Simulation summary

Task: estimate the r2SCAN result for alpha-CTa2 (space group P-3m1).
Answer: conventional cell volume 41.53 Å³ and number of formula units Z 1

Task: estimate the HSE06 result for Mg2HgZnSe4 (space group I-42m).
Answer: conventional cell volume 419.0 Å³, number of formula units Z 2 and volume per atom 26.19 Å³

Q: What does PBEsol give for tetragonal Pb₂Pd (space group I4/mcm, No. 140)?
A: The conventional cell volume is 274.9 Å³, the number of formula units Z is 4 and the volume per atom is 22.91 Å³.

Q: What does r2SCAN give for hexagonal CrKO₂ (space group P6₃/mmc, No. 194)?
A: The conventional cell volume is 95.36 Å³ and the number of atoms in the cell is 8.

Task: estimate the r2SCAN+rVV10 result for trigonal Al₂₃O₇ (space group P3m1, No. 156).
Answer: conventional cell volume (30 atoms) 395.4 Å³ and volume per atom 13.18 Å³

Q: What does HSE06 give for monoclinic Rb₃SrNb₄P₈O₃₂ (space group Cm, No. 8)?
A: The conventional cell volume (Z = 2) is 1528 Å³ and the volume per atom is 15.92 Å³.

Q: What does PBEsol give for trigonal Ga₅InAs₆ (space group P31m, No. 157)?
A: The conventional cell volume (Z = 1) is 281.8 Å³.

Q: What does r2SCAN+rVV10 give for orthorhombic ScK₃Sb₂ (space group Ibam, No. 72)?
A: The conventional cell volume is 940.1 Å³, the number of formula units Z is 4 and the volume per atom is 39.17 Å³.

Task: estimate the r2SCAN+rVV10 result for HgCd2PoTe2 (space group P3m1).
Answer: conventional cell volume 213.9 Å³ and number of formula units Z 1

Q: What does PBE give for LiMnCrF6 (space group C2/c)?
A: The conventional cell volume (Z = 4) is 529.9 Å³ and the volume per atom is 14.72 Å³.

Q: What does HSE06+D3 give for Bi2Si3O9 (space group P63/m)?
A: The conventional cell volume (Z = 2) is 375.2 Å³.

Q: What does AM05 give for rhombohedral BiKO₃ (space group R-3c, No. 167)?
A: The conventional cell volume (hexagonal axes, Z = 6) is 446.0 Å³.

Task: estimate the r2SCAN result for tetragonal Ru₃NbTaTi (space group P4mm, No. 99).
Answer: conventional cell volume 92.12 Å³ and number of atoms in the cell 6

Task: estimate the SevenNet-l3i5 (machine-learned potential) result for Li2Mn3GaO8 (space group R-3m).
Answer: conventional cell volume (hexagonal axes, Z = 3) 439.5 Å³

Q: What does r2SCAN give for hexagonal ZnV₆₄Si₃₁C₃₂ (space group P-6m2, No. 187)?
A: The conventional cell volume (Z = 1) is 1432 Å³.

Q: What does SevenNet-l3i5 (machine-learned potential) give for cubic SbTe (space group Fm-3m, No. 225)?
A: The conventional cell volume (Z = 4) is 254.5 Å³.